[DFT (r2SCAN)] orthorhombic Sc2In3Al [Cmmm, No. 65]: elastic constant (C44) = 56.0 GPa, elastic constant (C55) = 48.8 GPa, elastic constant (C66) = 49.7 GPa
[r2SCAN+rVV10] triclinic C8HCsN4O2 [P-1, No. 2]: elastic constant (C45) = -3.1 GPa, elastic constant (C46) = -0.5 GPa, elastic constant (C56) = -0.5 GPa
[DFT (r2SCAN)] monoclinic ZrTiNi2Sn2 [Pm, No. 6]: elastic constant (C46) = -0.2 GPa
[DFT (r2SCAN)] orthorhombic BaCaAuN [Cmcm, No. 63]: elastic constant (C11) = 88.8 GPa, elastic constant (C12) = 28.1 GPa, elastic constant (C13) = 37.3 GPa, elastic constant (C22) = 55.3 GPa, elastic constant (C23) = 42.0 GPa, elastic constant (C33) = 99.8 GPa
[r2SCAN+rVV10] monoclinic SrTeS2 [C2/c, No. 15] (remark: elastically unstable): elastic constant (C46) = 11.9 GPa
[DFT (r2SCAN)] rhombohedral MgPtO3 [R3c, No. 161]: elastic constant (C11) = 319 GPa, elastic constant (C12) = 142 GPa, elastic constant (C13) = 157 GPa, elastic constant (C33) = 268 GPa, elastic constant (C44) = 134 GPa, elastic constant (C14) = -26.5 GPa
[r2SCAN+rVV10] monoclinic AgCuIn2Te2Se2 [C2, No. 5]: elastic constant (C46) = -0.6 GPa
[r2SCAN+U] triclinic Y4Ni3MnO12 [P-1, No. 2]: elastic constant (C11) = 291 GPa, elastic constant (C12) = 153 GPa, elastic constant (C13) = 126 GPa, elastic constant (C22) = 289 GPa, elastic constant (C23) = 137 GPa, elastic constant (C33) = 322 GPa
[r2SCAN+U] NiP2O6 [C2/c]: elastic constant (C46) = -14.3 GPa
[DFT (r2SCAN)] Ba2GaGe [P21/m]: elastic constant (C11) = 44.0 GPa, elastic constant (C12) = 13.0 GPa, elastic constant (C13) = 19.7 GPa, elastic constant (C22) = 64.0 GPa, elastic constant (C23) = 15.8 GPa, elastic constant (C33) = 59.2 GPa
[DFT (r2SCAN)] monoclinic Sr3CaHf4O12 [Pm, No. 6]: elastic constant (C11) = 283 GPa, elastic constant (C12) = 99.2 GPa, elastic constant (C13) = 118 GPa, elastic constant (C22) = 305 GPa, elastic constant (C23) = 95.3 GPa, elastic constant (C33) = 290 GPa
[DFT (r2SCAN)] monoclinic Na3BiO4 [P2/c, No. 13]: elastic constant (C11) = 117 GPa, elastic constant (C12) = 32.1 GPa, elastic constant (C13) = 36.2 GPa, elastic constant (C22) = 134 GPa, elastic constant (C23) = 41.7 GPa, elastic constant (C33) = 152 GPa
[DFT (r2SCAN)] MgCd2ZnO4 [Imma]: elastic constant (C11) = 260 GPa, elastic constant (C12) = 104 GPa, elastic constant (C13) = 117 GPa, elastic constant (C22) = 251 GPa, elastic constant (C23) = 133 GPa, elastic constant (C33) = 230 GPa
[DFT (r2SCAN)] NASICON-type RbSn2(PO4)3: elastic constant (C11) = 107 GPa, elastic constant (C12) = 12.1 GPa, elastic constant (C13) = 44.0 GPa, elastic constant (C33) = 169 GPa, elastic constant (C44) = 69.6 GPa, elastic constant (C14) = -6.4 GPa
[r2SCAN+rVV10] monoclinic BaAgSn2S6 [C2/c, No. 15] (remark: elastically unstable): elastic constant (C11) = 70.7 GPa, elastic constant (C12) = 38.9 GPa, elastic constant (C13) = 26.9 GPa, elastic constant (C22) = 70.9 GPa, elastic constant (C23) = 22.0 GPa, elastic constant (C33) = 61.0 GPa
[DFT (r2SCAN)] monoclinic Zn2ZrF8 [C2/m, No. 12]: elastic constant (C11) = 135 GPa, elastic constant (C12) = 42.2 GPa, elastic constant (C13) = 57.5 GPa, elastic constant (C22) = 179 GPa, elastic constant (C23) = 47.4 GPa, elastic constant (C33) = 99.6 GPa